Simulation summary

[r²SCAN+D3(BJ)] monoclinic S3 Se3 Sn2 Zr1 (space group Cm): unit cell volume = 444.1 Å³, number of atoms in the cell = 18
[DFT-r2SCAN] monoclinic hafnium niobium oxide (Hf2NbO6) (space group P21/c): unit-cell volume = 835.2 Å³, number of atoms in the cell = 72
[HSE06+D3(BJ)] trigonal S1 Se1 Te2 Ti2 (space group P3m1): unit cell volume = 133.3 Å³, number of formula units Z = 1
[DFT-r2SCAN] cubic Dy2IrAu intermetallic (space group Fm-3m): conventional cell volume (16 atoms) = 338.4 Å³
[optB88-vdW] AgBiO2 (space group P4mm): unit cell volume (4 atoms) = 62.51 Å³
[DFT-PBEsol] cubic HfPt2Sn intermetallic (space group Fm-3m): unit cell volume (16 atoms) = 283.4 Å³
[DFT-PBEsol] tetragonal MgZnGaAl2 intermetallic (space group I4mm): cell volume V (10 atoms) = 179.1 Å³
[DFT-r2SCAN] Cd2Hg3SeTe4 (space group C2): unit cell volume (20 atoms) = 682.6 Å³, volume per atom = 34.13 Å³
[r²SCAN+rVV10] hexagonal Ti3Co2Cu3 intermetallic (space group P-62m): unit cell volume = 104.6 Å³, number of atoms in the cell = 8
[DFT-r2SCAN] trigonal Y3Mg50Zr intermetallic (space group P3m1): unit-cell volume = 1263 Å³, number of atoms in the cell = 54
[DFT (LDA)] tetragonal ordered AuBr0.5I0.5 (space group P-421m): conventional cell volume (8 atoms) = 218.9 Å³, volume per atom = 27.36 Å³
[DFT (LDA)] tetragonal IrRh3 intermetallic (space group P4/mmm): cell volume V (4 atoms) = 53.52 Å³
[DFT-r2SCAN] Li2HAsS4 (space group P1): cell volume = 157.9 Å³, number of atoms in the cell = 8, volume per atom = 19.74 Å³
[SCAN+rVV10] hexagonal InGaO3: volume of the conventional unit cell = 114.5 Å³, number of atoms in the cell = 10
[PET-OMat-S (machine-learned potential)] hexagonal SrGa2 intermetallic (space group P6/mmm): conventional cell volume (Z = 1) = 79.09 Å³
[r²SCAN+rVV10] tetragonal silver mercury aluminum telluride (AgHg2AlTe4) (space group I-42m): conventional cell volume = 519.2 Å³, number of formula units Z = 2, volume per atom = 32.45 Å³